Na2AmS3 [C2/m] | r2SCAN | energy above hull 28 meV/atom | cohesive energy 3.75 eV/atom | states at Fermi level 0.27 per eV per atom | unenhanced Sommerfeld coefficient 3.84 mJ/(mol K²) | density 4.65 g/cm³ | formation energy with spin-orbit coupling -1.582 eV/atom
La2InSbO7 [Imma] | r2SCAN | isochoric heat capacity (50 K) 37 J/(mol K) | isochoric heat capacity (100 K) 98 J/(mol K) | isochoric heat capacity (200 K) 179 J/(mol K) | isochoric heat capacity (298 K) 219 J/(mol K) | isochoric heat capacity (600 K) 257 J/(mol K) | isochoric heat capacity (1000 K) 268 J/(mol K)
Pd5Ag3 [Fmmm] | PBEsol+DMFT | electronic heat capacity coefficient γ 10.256 mJ/(mol K²)
Y2NiIn [P4/mmm] | PBEsol+DMFT | electronic heat capacity coefficient γ 5.924 mJ/(mol K²)
La2MgIn2 [C2/m] | r2SCAN | energy above hull 35 meV/atom | cohesive energy 3.43 eV/atom | states at Fermi level 0.55 per eV per atom | unenhanced Sommerfeld coefficient 6.50 mJ/(mol K²) | density 5.82 g/cm³
TaNi3 [Pm-3m] | PBEsol+DMFT | electronic heat capacity coefficient γ 31.800 mJ/(mol K²)
Zr3InS [C2/m] | r2SCAN | energy above hull 54 meV/atom | cohesive energy 5.40 eV/atom | states at Fermi level 0.48 per eV per atom | unenhanced Sommerfeld coefficient 5.65 mJ/(mol K²) | density 6.61 g/cm³
Ca2GaGeN [P21/m] | r2SCAN | isochoric heat capacity (50 K) 27.5 J/(mol K) | isochoric heat capacity (100 K) 67.0 J/(mol K) | isochoric heat capacity (200 K) 100.5 J/(mol K) | isochoric heat capacity (298 K) 111.5 J/(mol K) | isochoric heat capacity (600 K) 121.0 J/(mol K) | isochoric heat capacity (1000 K) 123.5 J/(mol K)
TaTiCo6 [Pmm2], -1% biaxial strain in the (001) plane | PBEsol+DMFT | electronic heat capacity coefficient γ 39.224 mJ/(mol K²)
CoTeO [P4/nmm] | PBEsol+DMFT | electronic heat capacity coefficient γ 11.724 mJ/(mol K²)
CaZrO3 [R-3] | r2SCAN | isochoric heat capacity (50 K) 11.0 J/(mol K) | isochoric heat capacity (100 K) 37.5 J/(mol K) | isochoric heat capacity (200 K) 78.0 J/(mol K) | isochoric heat capacity (298 K) 98.0 J/(mol K) | isochoric heat capacity (600 K) 117.0 J/(mol K) | isochoric heat capacity (1000 K) 121.5 J/(mol K); vs measured: CaZrO3 (perovskite, Pnma): heat capacity = 96.57 J/(mol K) (298.15 K)
Pd5AuTe [P4/mmm] | r2SCAN | energy above hull 3 meV/atom | cohesive energy 3.94 eV/atom | states at Fermi level 0.46 per eV per atom | unenhanced Sommerfeld coefficient 7.70 mJ/(mol K²) | density 11.81 g/cm³ | formation energy with spin-orbit coupling -0.191 eV/atom
8H hexagonal BaMnO3 | r2SCAN+U | isochoric heat capacity (50 K) 18.0 J/(mol K) | isochoric heat capacity (100 K) 41.5 J/(mol K) | isochoric heat capacity (200 K) 78.0 J/(mol K) | isochoric heat capacity (298 K) 97.5 J/(mol K) | isochoric heat capacity (600 K) 116.5 J/(mol K) | isochoric heat capacity (1000 K) 121.5 J/(mol K)
ScRh2Al [Fm-3m] | r2SCAN | energy above hull 0.0 meV/atom | cohesive energy 5.79 eV/atom | states at Fermi level 0.12 per eV per atom | unenhanced Sommerfeld coefficient 1.08 mJ/(mol K²) | density 7.80 g/cm³
WPtRu [P4/nmm] | PBEsol+DMFT | electronic heat capacity coefficient γ 4.491 mJ/(mol K²)
HfNbS4 [P-3m1], +0.8% uniaxial strain along [1-100] | PBEsol+DMFT | electronic heat capacity coefficient γ 7.524 mJ/(mol K²)
CuSeO3 [P21/c] | r2SCAN+rVV10 | isochoric heat capacity (50 K) 17.5 J/(mol K) | isochoric heat capacity (100 K) 43.5 J/(mol K) | isochoric heat capacity (200 K) 77.0 J/(mol K) | isochoric heat capacity (298 K) 95.5 J/(mol K) | isochoric heat capacity (600 K) 115.0 J/(mol K) | isochoric heat capacity (1000 K) 121.0 J/(mol K); vs measured: CuSeO3 (orthorhombic, Pbca): heat capacity = 97.8 J/(mol K) (298 K)
ZrSnTe [P4/nmm] | PET-OMAD-S (machine-learned potential) | lowest optical phonon at the zone centre (negative if imaginary) 77.82 cm⁻¹ | mean linear thermal expansion coefficient at 300 K 11.14 10⁻⁶/K | thermal expansion coefficient across the c axis at 300 K 13.68 10⁻⁶/K | thermal expansion coefficient along the c axis at 300 K 6.082 10⁻⁶/K | mean Grüneisen parameter at 300 K 1.737 | heat capacity at constant pressure at 300 K 73.41 J/(mol K)
Y2NiCuC [P4/mmm] | r2SCAN | energy above hull 57 meV/atom | cohesive energy 5.21 eV/atom | states at Fermi level 0.59 per eV per atom | unenhanced Sommerfeld coefficient 7.00 mJ/(mol K²) | density 5.87 g/cm³
SrRhSi6 [P4/mmm] | PBEsol+DMFT | electronic heat capacity coefficient γ 3.192 mJ/(mol K²)
VTaMoMn [P42/mmc] | PBEsol+DMFT | electronic heat capacity coefficient γ 6.652 mJ/(mol K²)
BaIr2 [P6/mmm] | r2SCAN | energy above hull 198 meV/atom | cohesive energy 5.59 eV/atom | states at Fermi level 1.01 per eV per atom | unenhanced Sommerfeld coefficient 7.14 mJ/(mol K²) | density 11.15 g/cm³ | formation energy with spin-orbit coupling -0.166 eV/atom
MgNiB4 [Cmmm] | r2SCAN | energy above hull 69 meV/atom | cohesive energy 5.36 eV/atom | states at Fermi level 0.30 per eV per atom | unenhanced Sommerfeld coefficient 4.20 mJ/(mol K²) | density 4.05 g/cm³
chalcopyrite CuGaS2 [I-42d] | r2SCAN | isochoric heat capacity (50 K) 24.0 J/(mol K) | isochoric heat capacity (100 K) 50.8 J/(mol K) | isochoric heat capacity (200 K) 79.6 J/(mol K) | isochoric heat capacity (298 K) 89.6 J/(mol K) | isochoric heat capacity (600 K) 97.2 J/(mol K) | isochoric heat capacity (1000 K) 98.8 J/(mol K); vs measured: heat capacity = 89.2 J/(mol K) (single crystal)